Simulation summary

crystal; space group; functional; result
YTiO2N; P63/mmc; r2SCAN+rVV10; "unit-cell volume (10 atoms) 124.5 Å³; volume per atom 12.45 Å³"
monoclinic In6TeSSe4; No. 8; SevenNet-l3i5+D3(BJ) (machine-learned potential); "unit-cell volume 726.6 Å³; number of formula units Z 2; volume per atom 30.27 Å³"